First-principles data

Within PBEsol, hexagonal AuTaS2 (P-6m2) is found to have a product λ⟨ω²⟩ of EPC constant and mean square phonon frequency of 78 meV² and an Allen–Dynes logarithmic average frequency of 9.2 meV.
TaBeB (P-6m2) was studied in PBEsol, where its product λ⟨ω²⟩ of EPC constant and mean square phonon frequency equals 150 meV² and its Allen–Dynes logarithmic average frequency equals 30.8 meV.